| compound | space group | method | result |
|---|---|---|---|
| Ag2 Hf1 Zr3 | P4mm | PET-OMAD-S (machine-learned potential) | cell volume 122.4 Å³; number of formula units Z 1 |
| calcium hafnate | Cmcm | HISS+SOC | unit cell volume (Z = 4) 247.7 Å³ |
| O4 Ra2 Th1 | Pbam | hybrid DFT (HSE06) | volume of the conventional unit cell 284.9 Å³; number of atoms in the cell 14 |
| Co1 Cu1 Pd2 Sn4 | P3m1 | DFT (r2SCAN) | unit cell volume (Z = 1) 150.7 Å³ |
| fcc metallic rhodium | - | DFT (PBE) | cell volume 56.27 Å³; number of atoms in the cell 4 |
| ordered Ra2BaHf2.5Ti0.5O9 | C2/m | DFT (r2SCAN) | volume of the conventional unit cell 873.6 Å³; number of atoms in the cell 60; volume per atom 14.56 Å³ |
| As1 Pd1 Y1 | P63mc | MACE-MPA-0 (machine-learned potential) | cell volume V 120.7 Å³; number of formula units Z 2 |
| Nb2 P1 S2 Sb1 | Cm | PET-OMAD-S (machine-learned potential) | unit cell volume 223.7 Å³; number of formula units Z 2; volume per atom 18.64 Å³ |
| fluorite-type AuGa2 | - | PET-MAD-S 1.6 (machine-learned potential) | cell volume (12 atoms) 226.1 Å³; volume per atom 18.84 Å³ |
| TmVO4 | I41/a | DFT (PBEsol) | volume of the conventional unit cell 272.8 Å³; number of atoms in the cell 24 |
| Bi4Sn | I4/mmm | DFT (PBE) | cell volume V 314.0 Å³; number of formula units Z 2 |
| C3 Pb3 Si2 | Fmm2 | DFT (r2SCAN) | unit-cell volume (Z = 4) 630.6 Å³ |